Compound  Space group  Case  Method  Result
behierite (TaBO4)  -  -  r²SCAN  shear modulus 171 GPa; Young's modulus 432 GPa
Cl6 Mg1 U1  C2/m  -  r2SCAN+rVV10  site moments (U) 1.87 μB
Ba2 S3 Zn1(0 1 3) surface  Pnma  -  r²SCAN  surface ionization energy 4.6 eV
Tl3La2BiTe6  C2/m  -  r2SCAN+rVV10  formation energy -1.0 eV/atom
Sc5In2Te2  Cmce  -  r²SCAN  bulk modulus 69 GPa
Cu3 Pd6 Ta1  P2_1/m  -  r²SCAN  field gradient Vzz (Ta) 3.32 ×10²¹ V/m²; field gradient's asymmetry (Ta) 0.47; quadrupole coupling size (Ta) 255 MHz; highest NQR line (Ta) 53.3 MHz
Li1 S1  F-43m  -  r²SCAN  volume 20 Å³/atom
At2 Cl1  C2  -  rVV10  lowest optical phonon at the zone centre (negative if imaginary) 19.37 cm⁻¹
Hf1 Mg1 O3  R-3  -  r²SCAN  cohesive energy with spin-orbit coupling 6.66 eV/atom
Al1 Ga2 In1 Se6  C2/c  -  r2SCAN+SOC  valence spin splitting 0.00 meV; valence spin splitting coefficient α 0.00 eV Å; conduction spin splitting 0.00 meV; conduction spin splitting coefficient α 0.00 eV Å
L12 Pt3In  -  Au_{Pt} center, substitution level 1/24  r²SCAN  density of states within about 0.4 eV of the Fermi level 0.648 states/eV per atom
Be4 Cd1 Te5  I-4  -  r2SCAN+rVV10  bulk modulus 56 GPa